{"formula": "La6SiSe3S2", "sg": "C2/m, No. 12", "xc": "r²SCAN+rVV10", "CIE L*": 55, "a* value": 3, "b* (CIELAB color)": 2, "chroma C*": 4}
{"formula": "SnGe2N4", "sg": "R-3m, No. 166", "case": "wavelength: 355, thickness: 2000, diameter: 50, bias: 3, gap: HSE06, bands: semilocal", "xc": "a photodiode's simulation (drift-diffusion, with HSE06's gap and AMSET on r²SCAN's bands)", "photodiode f_3dB [GHz]": 13.36, "quantum efficiency under 355 nm illumination [%]": 98, "bandwidth-efficiency product [GHz]": 13.08, "photodiode saturation current density [A/cm²]": 1376.3}
{"formula": "magnesium metagermanate", "sg": "R3, No. 146", "case": "-2.4% biaxial strain in the (0001) plane", "xc": "HSE06", "a [Å]": 4.856, "length of lattice vector c [Å]": 26.88, "calculated density [g/cm^3]": 5.261, "mean nearest-neighbour (NN) spacing [Å]": 1.882, "shortest O–X distance (X in the first shell) [Å]": 1.840, "distance from O to its farthest first-shell neighbor [Å]": 2.130, "observed": "unstrained MgGeO3 (ilmenite, R-3): density 4.97 g/cm³"}
{"formula": "Y3WB7 (100) surface", "sg": "Cmcm, No. 63", "case": "Y3WB7 termination above Y3WB7", "xc": "r2SCAN", "specific surface energy [J/m^2]": 2.6}
{"formula": "Rb2ScInBr6", "sg": "R-3", "xc": "r²SCAN+rVV10", "Br-site Vzz [×10²¹ V/m²]": 13.3, "electric field gradient asymmetry η at the bromine nucleus": 0.10, "abs(CQ) for Br [MHz]": 99.4, "max. NQR freq. (Br) [MHz]": 49.8}
{"formula": "C16H14AuI3N2S4", "sg": "P21/m", "xc": "r²SCAN+rVV10", "N-site Vzz [×10²¹ V/m²]": -6.24, "electric field gradient asymmetry η at the nitrogen nucleus": 0.10, "abs(CQ) for N [MHz]": 3.08, "max. NQR freq. (N) [MHz]": 2.39}
{"formula": "PdSiSe3", "sg": "C2/m", "case": "at 300 K", "xc": "r²SCAN+rVV10", "a-axis lattice thermal conductivity of a single 100 nm grain [W/m·K]": 0.65, "b-axis lattice thermal conductivity of a single 100 nm grain [W/m·K]": 16, "grain-interior phonon thermal conductivity parallel to c at 100 nm grain size [W/m·K]": 0.80}
{"formula": "CuZnGaS3", "sg": "P21", "case": "(40-1) surface", "xc": "r2SCAN", "specific surface energy [J/m^2]": 0.5}
{"formula": "NiRhTe4", "sg": "P2/m", "xc": "r²SCAN+rVV10", "average Bader volume of Ni [Å³]": 12.8, "average Bader volume of Rh [Å³]": 17.6, "average Bader volume of Te [Å³]": 27.5}
{"formula": "Cs3HIBr", "sg": "P2_1/m, No. 11", "xc": "r²SCAN+rVV10", "cell volume per atom [Å^3/atom]": 43}
{"formula": "ordered Ba0.75Ca0.25Pt2", "sg": "R3m, No. 160", "xc": "r2SCAN", "ħω_p (intraband, unscreened) [eV]": 3.64, "lowest of the three principal unscreened plasma energies [eV]": 3.56, "lowest plasmon frequency [eV]": 11.55, "αs (opaque sample) [%]": 45, "visible transmittance T_vis at a film thickness of 10 nm [%]": 21, "spectral extent of optical hyperbolicity [eV]": 0.00}
{"formula": "BeCoAlO4", "sg": "Pnma, No. 62", "xc": "r²SCAN+U", "calculated Eg [eV]": 2.8}
{"formula": "MgZn4SeTe4", "sg": "R3m, No. 160", "case": "at 1 GPa", "xc": "r2SCAN", "volume strain εV [%]": -1.946}
{"formula": "HfRuPtGa", "sg": "I-4m2", "xc": "r2SCAN", "cell volume per atom [Å^3/atom]": 16}
{"formula": "Bi3Sb2Te", "sg": "P-3m1", "xc": "r2SCAN", "DOS within ~0.2 eV of EF [states/eV per atom]": 0.578}
{"formula": "TaMoN on c-BN(110)", "xc": "r²SCAN with HSE06 band edges", "remark": "this method failed its lab check", "Schottky barrier height for electrons [eV]": 3.16, "Schottky barrier height for holes [eV]": 2.63}